{"formula": "Ga2SeS", "sg": "R3m", "case": "sheet, 3 layers", "xc": "PET-OMAD-S+D3(BJ) (machine-learned potential)", "energy of cleavage [J/m²]": 0.5}